Calculated properties

crystal	symmetry	functional	average LO phonon energy [meV]
MgZnS2	P-4m2	r2SCAN meta-GGA	47
Ba2HfP2N6	R-3m	r2SCAN meta-GGA	56
AuSiP	R3m	r2SCAN meta-GGA	53
trigonal Pr2O2S	P-3m1, No. 164	r2SCAN meta-GGA	55
hexagonal CaZnOSe	P63mc, No. 186	r2SCAN meta-GGA	42
monoclinic ZrS3	P21/m, No. 11	r2SCAN+rVV10 and r2SCAN	39
YScS3	Pnma	r2SCAN meta-GGA	42
tetragonal Ba2HfO4	I4/mmm, No. 139	r2SCAN meta-GGA	59
Ba3In2As4	C2/c	r2SCAN+rVV10 and r2SCAN	19